compound; symmetry; theory; result
Y3WAl3Ge2; P-62m; r2SCAN; "magnitude of the Al quadrupole coupling constant 11.6 MHz; highest zero-field quadrupole resonance frequency of the Al nuclei 3.33 MHz; Ge-site Vzz -7.71 ×10²¹ V/m²; asymmetry parameter η of the Ge EFG tensor 0.01; magnitude of the Ge quadrupole coupling constant 36.6 MHz; highest zero-field quadrupole resonance frequency of the Ge nuclei 6.09 MHz"
V3Al2N (vanadium aluminum nitride); No. 213; r2SCAN; "magnitude of the Al quadrupole coupling constant 2.55 MHz; highest zero-field quadrupole resonance frequency of the Al nuclei 0.765 MHz; N-site Vzz -0.85 ×10²¹ V/m²; asymmetry parameter η of the N EFG tensor 0.00; magnitude of the N quadrupole coupling constant 0.421 MHz; highest zero-field quadrupole resonance frequency of the N nuclei 0.316 MHz"